Calculated properties

crystal; symmetry; method; result
MgCo2NiC; P4/mmm; r2SCAN; "Im ε_inter at ħω = 0.5 eV 27; Im ε_inter at ħω = 0.75 eV 31; Im ε_inter at ħω = 1 eV 28; Im ε_inter at ħω = 1.25 eV 33; Im ε_inter at ħω = 1.5 eV 36; Im ε_inter at ħω = 2 eV 19"
ScRuCuIn; Pmmm; r2SCAN; "Im ε_inter at ħω = 3 eV 17; Im ε_inter at ħω = 5 eV 9.3"
ZrGeAs; Pnma; r2SCAN; "Im ε_inter at ħω = 0.5 eV 28; Im ε_inter at ħω = 0.75 eV 25; Im ε_inter at ħω = 1 eV 18; Im ε_inter at ħω = 1.25 eV 16; Im ε_inter at ħω = 1.5 eV 14; Im ε_inter at ħω = 2 eV 14"
NiRuGe4; I4/mcm; r2SCAN; "Im ε_inter at ħω = 0.5 eV 78; Im ε_inter at ħω = 0.75 eV 35; Im ε_inter at ħω = 1 eV 24; Im ε_inter at ħω = 1.25 eV 23; Im ε_inter at ħω = 1.5 eV 21; Im ε_inter at ħω = 2 eV 15"
CaMg6In2; P4/mmm; r2SCAN; "Im ε_inter at ħω = 3 eV 5.6; Im ε_inter at ħω = 5 eV 2.0"
Li2Ca3Al; P-3m1; r2SCAN; "Im ε_inter at ħω = 3 eV 4.8; Im ε_inter at ħω = 5 eV 2.2"
Y2PtSn; P21/m; r2SCAN; "Im ε_inter at ħω = 0.5 eV 31; Im ε_inter at ħω = 0.75 eV 23; Im ε_inter at ħω = 1 eV 30; Im ε_inter at ħω = 1.25 eV 30; Im ε_inter at ħω = 1.5 eV 25; Im ε_inter at ħω = 2 eV 18"
Y4Co3Ga16; P4/mmm; r2SCAN; "Im ε_inter at ħω = 3 eV 24; Im ε_inter at ħω = 5 eV 8.2"
CsPt2B2; C2/m; r2SCAN; "Im ε_inter at ħω = 0.5 eV 0.00; Im ε_inter at ħω = 0.75 eV 0.01; Im ε_inter at ħω = 1 eV 0.14; Im ε_inter at ħω = 1.25 eV 0.14; Im ε_inter at ħω = 1.5 eV 0.13; Im ε_inter at ħω = 2 eV 0.73"
YTiP; P4/nmm; r2SCAN; "Im ε_inter at ħω = 3 eV 10; Im ε_inter at ħω = 5 eV 9.0"
Y3InO; P63/mmc; r2SCAN; "Im ε_inter at ħω = 0.5 eV 24; Im ε_inter at ħω = 0.75 eV 22; Im ε_inter at ħω = 1 eV 22; Im ε_inter at ħω = 1.25 eV 24; Im ε_inter at ħω = 1.5 eV 21; Im ε_inter at ħω = 2 eV 12"
NiGaAl; Pnma; r2SCAN; "Im ε_inter at ħω = 3 eV 13; Im ε_inter at ħω = 5 eV 9.1"
UB2C; R-3m; r2SCAN; "Im ε_inter at ħω = 0.5 eV 40; Im ε_inter at ħω = 0.75 eV 42; Im ε_inter at ħω = 1 eV 32; Im ε_inter at ħω = 1.25 eV 24; Im ε_inter at ħω = 1.5 eV 22; Im ε_inter at ħω = 2 eV 16"
SmMgPd; P-62m; r2SCAN; "Im ε_inter at ħω = 3 eV 9.3; Im ε_inter at ħω = 5 eV 5.2"
BaPd3Al5; Cmcm; r2SCAN; "Im ε_inter at ħω = 0.5 eV 79; Im ε_inter at ħω = 0.75 eV 55; Im ε_inter at ħω = 1 eV 34; Im ε_inter at ħω = 1.25 eV 26; Im ε_inter at ħω = 1.5 eV 20; Im ε_inter at ħω = 2 eV 9.7"
Y2ZrPd5Al2; P4/mbm; r2SCAN; "Im ε_inter at ħω = 3 eV 8.6; Im ε_inter at ħω = 5 eV 8.7"
Sc4NiBi2; I4/mcm; r2SCAN; "Im ε_inter at ħω = 0.5 eV 16; Im ε_inter at ħω = 0.75 eV 28; Im ε_inter at ħω = 1 eV 33; Im ε_inter at ħω = 1.25 eV 30; Im ε_inter at ħω = 1.5 eV 24; Im ε_inter at ħω = 2 eV 13"
FeZnSb2; P-3m1; r2SCAN; "Im ε_inter at ħω = 3 eV 17; Im ε_inter at ħω = 5 eV 7.4"
HfTa2N4; Cmcm; r2SCAN; "Im ε_inter at ħω = 3 eV 3.5; Im ε_inter at ħω = 5 eV 7.9"
YRh4Zn8; I4/mmm; r2SCAN; "Im ε_inter at ħω = 3 eV 11; Im ε_inter at ħω = 5 eV 6.4"
HfSb; P213; r2SCAN; "Im ε_inter at ħω = 3 eV 16; Im ε_inter at ħω = 5 eV 14"
LaNiZn2Al; Imm2; r2SCAN; "Im ε_inter at ħω = 0.5 eV 99; Im ε_inter at ħω = 0.75 eV 61; Im ε_inter at ħω = 1 eV 33; Im ε_inter at ħω = 1.25 eV 23; Im ε_inter at ħω = 1.5 eV 15; Im ε_inter at ħω = 2 eV 13"
Ca2InAl; Amm2; r2SCAN; "Im ε_inter at ħω = 0.5 eV 10; Im ε_inter at ħω = 0.75 eV 12; Im ε_inter at ħω = 1 eV 13; Im ε_inter at ħω = 1.25 eV 27; Im ε_inter at ħω = 1.5 eV 28; Im ε_inter at ħω = 2 eV 15"
MgZn2In; Amm2; r2SCAN; "Im ε_inter at ħω = 0.5 eV 49; Im ε_inter at ħω = 0.75 eV 37; Im ε_inter at ħω = 1 eV 47; Im ε_inter at ħω = 1.25 eV 47; Im ε_inter at ħω = 1.5 eV 64; Im ε_inter at ħω = 2 eV 30"
AuSn3As2; Immm; r2SCAN; "Im ε_inter at ħω = 3 eV 11; Im ε_inter at ħω = 5 eV 3.3"
Zr2V4Si3C3; C2/c; r2SCAN; "Im ε_inter at ħω = 3 eV 14; Im ε_inter at ħω = 5 eV 14"
HfTe2; R-3m; r2SCAN+rVV10; "Im ε_inter at ħω = 0.5 eV 0.03; Im ε_inter at ħω = 0.75 eV 0.04; Im ε_inter at ħω = 1 eV 4.1; Im ε_inter at ħω = 1.25 eV 9.9; Im ε_inter at ħω = 1.5 eV 30; Im ε_inter at ħω = 2 eV 9.9"
Ru2Si; Cm; r2SCAN; "Im ε_inter at ħω = 3 eV 21; Im ε_inter at ħω = 5 eV 11"
L12 TaCo3; Pm-3m; r2SCAN; "Im ε_inter at ħω = 3 eV 32; Im ε_inter at ħω = 5 eV 8.5"
Mg2Ni2Ga; Immm; r2SCAN; "Im ε_inter at ħω = 3 eV 11; Im ε_inter at ħω = 5 eV 5.5"
Zr4Si3Sb5; P-4m2; r2SCAN; "Im ε_inter at ħω = 3 eV 19; Im ε_inter at ħω = 5 eV 15"
Mg5Ga; P-6m2; r2SCAN; "Im ε_inter at ħω = 3 eV 3.6; Im ε_inter at ħω = 5 eV 0.80"